First-principles data

- NaLi₁₁Ag₆BiSb₅ (space group P4̄m2, no. 115): DFT (r2SCAN) density 5.80 g/cm³, energy above competing phases 20 meV/atom, cohesive energy 2.59 eV/atom